First-principles data

At the r2SCAN level, trigonal TiBaTeO6 [P-31c, #163] (at 300 K) shows a lattice thermal conductivity of 4.8 W/(m K), an isotopically pure lattice thermal conductivity of 4.8 W/(m K), a lattice thermal conductivity in 100 nm grains of 3.6 W/(m K), a lattice thermal diffusivity of 2.4 mm²/s, an isochoric heat capacity of 2.04 MJ/(m³ K) and a heat capacity weighted anharmonic linewidth percent of frequency of 1.7.